r2SCAN gives Al3 Ti1 in I4/mmm, tetragonal a volume of the unit cell (Z = 8) of 498.9 Å³. HSE06 gives In1 V3 in Cmmm, orthorhombic a volume of the conventional unit cell (8 atoms) of 121.5 Å³. r2SCAN+SOC predicts that Al5 In1 Y2 in I4/mmm, tetragonal has a cell volume of 320.1 Å³, a number of formula units Z of 2 and a volume per atom of 20.01 Å³. PBE predicts that Ge1 Hf1 Si3 Ti1 in C2, monoclinic has a cell volume V (12 atoms) of 188.5 Å³ and a volume per atom of 15.71 Å³. r2SCAN+rVV10 predicts that As1 I3 N2 Sr6 in C2/m, monoclinic has a unit cell volume of 704.4 Å³ and a number of formula units Z of 2. r2SCAN predicts that Hf1 Nb1 O4 in Pmmn, orthorhombic has a conventional cell volume of 130.1 Å³ and a number of formula units Z of 2. PBE gives As1 Ba1 Mg1 in P4/nmm, tetragonal a volume of the unit cell of 198.2 Å³ and a number of formula units Z of 2. PBEsol predicts that Na3Ag3As2 in R-3m has a unit cell volume (hexagonal axes, 24 atoms) of 543.6 Å³. r2SCAN predicts that Al1 Ni2 W1 in Fm-3m, cubic has a unit cell volume (Z = 4) of 202.2 Å³ and a volume per atom of 12.64 Å³. r2SCAN gives As1 Cd1 Ge1 P1 in Cc, monoclinic a unit cell volume of 380.8 Å³, a number of atoms in the cell of 16 and a volume per atom of 23.80 Å³. PET-OMAD-S (machine-learned potential) gives Al1 Ru1 Ti1 in Pmma, orthorhombic a unit-cell volume (24 atoms) of 353.9 Å³. r2SCAN gives B4 Fe7 Mn1 in Amm2, orthorhombic a volume of the conventional unit cell of 222.0 Å³ and a number of atoms in the cell of 24. PBE predicts that HfP in Fm-3m has a conventional cell volume of 143.8 Å³, a number of atoms in the cell of 8 and a volume per atom of 17.97 Å³. r2SCAN+U predicts that W3O8 in Cmmm has a cell volume (Z = 2) of 253.2 Å³. PBEsol predicts that Fe2 Mg1 O3 in Immm, orthorhombic has a unit cell volume (Z = 2) of 113.4 Å³ and a volume per atom of 9.451 Å³. PET-OMat-S (machine-learned potential) predicts that Au3 Mg2 Rh1 Zn10 in Cm, monoclinic has a volume of the unit cell of 521.1 Å³ and a number of formula units Z of 2. PBEsol gives L10 PtPd in P4/mmm a unit cell volume of 29.46 Å³, a number of atoms in the cell of 2 and a volume per atom of 14.73 Å³. LDA gives Ag1 Ge2 S4 Y1 in P2/m, monoclinic a cell volume of 154.8 Å³ and a number of formula units Z of 1. PBEsol gives C1 N1 V1 W1 in R3m, rhombohedral a cell volume (hexagonal axes, Z = 3) of 115.2 Å³ and a volume per atom of 9.601 Å³. r2SCAN predicts that Ba1 In2 Mg2 N4 in P-3m1, trigonal has a unit cell volume (Z = 1) of 138.7 Å³. r2SCAN predicts that Ag6 Pt5 in C2/m, monoclinic has a volume of the unit cell of 357.5 Å³ and a number of atoms in the cell of 22. r2SCAN predicts that La1 Li1 O4 Si1 in Pna2₁, orthorhombic has a unit cell volume (28 atoms) of 347.8 Å³. BEEF-vdW predicts that FeB-type HfSi in Pnma, orthorhombic has a cell volume (Z = 4) of 136.7 Å³ and a volume per atom of 17.09 Å³. MACE-MPA-0 (machine-learned potential) predicts that O3 Sc1 Y1 in R3c, rhombohedral has a cell volume V (hexagonal axes) of 396.3 Å³ and a number of formula units Z of 6.